Computed values

* Sr2ZnMoO6 (space group I4/m), La on Sr's site: HSE06 (remark: further charges may be stable) E(1+/0) - E_VBM 3.22 eV, donor ionization energy (1+/0) 0.42 eV
* cubic Sr11In7 (space group Fm-3m): r2SCAN density of states at the Fermi level 0.36 per eV per atom
* CsK2AsS4 (space group I-42m): r2SCAN+rVV10 formation enthalpy -1.01 eV atom⁻¹
* beta-MoGe2 (space group I4/mmm): r2SCAN with spin–orbit coupling (remark: The undoped crystal's own electrons and holes change the coefficient by 10 μV/K or more up to 10²⁰ per cm³ at 300 K, up to 10²¹ at 600 K and up to 10²¹ at 900 K, and the second set's often at heavier doping and lower temperature too. Those values, of which some even have their sign reversed, hang on the overlap, and on giving electrons and holes the same relaxation time. HSE06 gives these bands no gap) intrinsic electron or hole concentration at 300 K 7e+20 cm⁻³, intrinsic electron or hole concentration at 600 K 7.7e+20 cm⁻³, intrinsic electron or hole concentration at 900 K 9.2e+20 cm⁻³
* tetragonal Y2Pt4InSi3 (space group P-4m2): r2SCAN density of states at the Fermi level 0.49 per eV per atom
* tetragonal ordered Mg0.25Zn0.75O (space group I-42m): r2SCAN+rVV10 atomic volume 11.7 Å^3/atom
* tetragonal Cu2InAlTe4 (space group I-4), antisite indium on the copper sublattice, site 2c at 0 0.5 0.25: r2SCAN+rVV10 with HSE06 band edges (remark: further charges may be stable) E(2+/0) - E_VBM 0.86 eV, E_CBM - E(2+/0) 0.69 eV, E(0/2-) - E_VBM 1.54 eV, E_CBM - E(0/2-) 0.00 eV
* moissanite-6H (SiC), (11-20) surface, top layer SiC, then SiC: r2SCAN occupied surface-state energy relative to the VBM 0.42 eV, depth of empty surface states below the conduction band minimum 0.85 eV, half the trace of the surface stress tensor (tensile positive) -1.2 N/m
* Mn3SnO8 (space group R-3m): r2SCAN with spin–orbit coupling mL(Mn) with spins along the a direction -0.014 Bohr magnetons
* orthorhombic Ca2NbO3N (space group Cmc21), free holes: HSE06 with spin–orbit coupling peak thermoelectric power factor per relaxation time at 300 K 21 ×10¹⁰ W/(m K² s), peak thermoelectric power factor per relaxation time at 600 K 32 ×10¹⁰ W/(m K² s), peak thermoelectric power factor per relaxation time at 900 K 34 ×10¹⁰ W/(m K² s)
* zircon-type HfSiO4: derived from HSE06, and from the study of self-trapping (r2SCAN, with the carrier's self-interaction removed), with any spin-orbit correction calculated Eg (incl. any SOC shift) − small electron polaron level depth 5.91 eV
* rhombohedral Sn5S2Se2Te (space group R3m), on the lattice of Ge5S2Se2Te: PBEsol (remark: doubtful: it relaxed to a cell whose proportions differ from the given one's by over 8%) wavenumber of the lowest-lying optical phonon at the Brillouin zone centre (negative if imaginary) 57.39 cm-1
* CoZn2Si (space group P63/mmc): r2SCAN C_abs/V of a small sphere in water (400–700 nm) 12 μm²/μm³, C_abs/V of a small sphere in water (700–1350 nm) 5.4 μm²/μm³
* LiDyS2 (space group R-3m): r2SCAN conduction-band density-of-states effective mass 1.2 mₑ, conduction-band effective DOS at 300 K 3.2e+19 cm⁻³, CB1–CB2 separation 3.10 eV, effective hole mass 0.96 mₑ, mh* (DOS) 2.7 mₑ, Nv at 300 K 1.1e+20 cm⁻³
* monoclinic Li2ThGeSe4 (space group P2/m): r2SCAN shifted to the HSE06 gap 589 nm index of refraction with vibration direction approximately normal to (100) 3.00, n (E ∥ b, λ = 589 nm) 3.34, refractive index at 589 nm at 6° to the c axis 3.38
* monoclinic C14H8Mn2N2O10 (space group P21/c): r2SCAN+rVV10 number of 2p electrons per carbon atom in filled states 2.2, centre of gravity of the occupied C 2p states with respect to the top of the valence band -6.27 eV, number of 2p electrons per oxygen atom in filled states 4.8, centre of gravity of the occupied O 2p states with respect to the top of the valence band -4.77 eV
* monoclinic Tl4CdNb2O8 (space group C2/m): HSE06 formation enthalpy -1.69 eV atom⁻¹
* Hf33.7Al4.6O36.4N25.3 glass: r2SCAN+rVV10 (remark: a learned potential made the glass; this method failed its lab check; its conductivities tend to be low) Allen–Feldman thermal conductivity κAF at 300 K 0.803 W/m·K, Dth at 300 K 0.325 mm²/s
* La5Ga2Si (space group I4/mcm): r2SCAN mean atoms-in-molecules (AIM) charge on La 1.02 e, mean atoms-in-molecules (AIM) charge on Ga -1.56 e, mean atoms-in-molecules (AIM) charge on Si -1.99 e
* trigonal CsCuIF (space group P3m1): r2SCAN+rVV10 E(VB) − E(VB−1) 0.00 eV
* monoclinic FeInVF6 (space group C2): HSE06 calculated lowest direct bandgap 2.55 eV
* (111)-oriented triclinic V5C2 surface (space group P-1): r2SCAN surface energy γ 3.04 J/m2
* (001)-oriented triclinic BaCuP2O7 surface (space group P-1), top layer CuPO3, then O: r2SCAN surface energy γ 0.79 J/m2
* GeTeSe glass (atomic ratio Ge:Te:Se = 21:39:40): r2SCAN+rVV10 (remark: a learned potential made the glass) gravimetric density 4.875 g/cm³, elastic modulus 16.729 GPa, mean coordination number ⟨r⟩ 2.463, bond length averaged over all bonds 2.528 Å, energy of formation ΔEf -0.060 eV atom⁻¹